| Crystal | Symmetry | Theory | Result |
|---|---|---|---|
| CuSe | F-43m | AM05 | volume of the unit cell 158.8 Å³; number of atoms in the cell 8 |
| Sr2TiSnO6 | P4/mmm | PBE | unit cell volume (Z = 1) 132.4 Å³ |
| In2PBi | I-42d | PBEsol | unit cell volume (16 atoms) 494.7 Å³; volume per atom 30.92 Å³ |
| B2 CdTm | - | vdW-DF2 | volume of the conventional unit cell (2 atoms) 53.88 Å³ |
| BiGeTe3 | P-31m | r2SCAN+rVV10 | unit cell volume 340.4 Å³; number of atoms in the cell 10 |
| InAl2Ag3Zr6 | Cmmm | r2SCAN+rVV10 | unit cell volume (Z = 2) 471.5 Å³; volume per atom 19.65 Å³ |
| Pd3Nb13 | R-3m | r²SCAN | volume of the unit cell (hexagonal axes, Z = 3) 830.9 Å³ |
| Hf3TeSe5 | P31m | rev-vdW-DF2 | volume of the unit cell 238.0 Å³; number of formula units Z 1 |
| Rb2Sn2AsBi | P3m1 | vdW-DF | unit-cell volume (6 atoms) 243.8 Å³ |
| Ni12Mn3Ta | Im-3m | r²SCAN | cell volume V 365.1 Å³; number of formula units Z 2 |
| CaCN2 | R-3m | r²SCAN | unit cell volume (hexagonal axes, 12 atoms) 174.8 Å³ |
| MnFe3Na3O8 | R-3m | PBE+U | volume of the conventional unit cell (hexagonal axes, 45 atoms) 518.9 Å³; volume per atom 11.53 Å³ |
| ordered MoSSe0.5Te0.5 | Cm | HSE06+D3 | conventional cell volume 486.3 Å³; number of atoms in the cell 24 |
| Fe3O10Te3Cl | P2_1/c | r2SCAN+U | unit-cell volume 984.0 Å³; number of formula units Z 4; volume per atom 14.47 Å³ |
| Y2C3N6 | R-3c | HSE06 | unit cell volume (hexagonal axes, 66 atoms) 1072 Å³ |
| Nb2Hf2CN2 | Imm2 | PET-OMat-S (machine-learned potential) | conventional cell volume (Z = 2) 182.2 Å³; volume per atom 13.01 Å³ |
| Zr3SiO8 | P2/m | PET-MAD-S 1.6+D3(BJ) (machine-learned potential) | unit-cell volume (12 atoms) 138.0 Å³ |
| Ba10As5ClBr4 | R-3m | PBE | unit cell volume (hexagonal axes) 2408 Å³; number of formula units Z 3 |
| Pt2MnHf | P4/mmm | WC | unit cell volume 61.84 Å³; number of formula units Z 1; volume per atom 15.46 Å³ |
| Mn2BiLaO6 | R3 | PBE0 | volume of the conventional unit cell (hexagonal axes) 363.9 Å³; number of atoms in the cell 30 |
| TaLiO2 | R3m | r²SCAN | unit-cell volume (hexagonal axes, Z = 3) 115.0 Å³ |
| TlSbSe2 | P-1 | r²SCAN | cell volume 238.6 Å³; number of formula units Z 2; volume per atom 29.83 Å³ |
| AmCu2Ba2TlO7 | Pmm2 | r2SCAN+U | cell volume V (13 atoms) 191.1 Å³; volume per atom 14.70 Å³ |
| SnPbSTe | R3m | MACE-MPA-0 (machine-learned potential) | unit-cell volume (hexagonal axes) 366.9 Å³; number of formula units Z 3; volume per atom 30.58 Å³ |
| AlB3N4 | Imm2 | PET-OMat-S+D3(BJ) (machine-learned potential) | cell volume V (16 atoms) 155.2 Å³ |
| SnPbHgMgTe4 | P2/m | r²SCAN | cell volume V (Z = 1) 244.9 Å³ |
| V4ScTm3Ge4 | P4mm | r²SCAN | cell volume (12 atoms) 230.2 Å³ |
| WMn3Co4P4 | Pm | MACE-MPA-0 (machine-learned potential) | conventional cell volume 137.1 Å³; number of formula units Z 1 |
| Ag4Cl3Br | P4/mmm | PBEsol | cell volume 153.3 Å³; number of formula units Z 1 |
| PdCo3Fe4 | Im-3m | EAM (force field) | unit-cell volume 189.2 Å³; number of atoms in the cell 16 |
| ZnYAgCa | P4mm | LDA | unit-cell volume 88.53 Å³; number of formula units Z 1 |
| SiSn | R3m | PBEsol | unit cell volume (hexagonal axes) 1130 Å³; number of formula units Z 21 |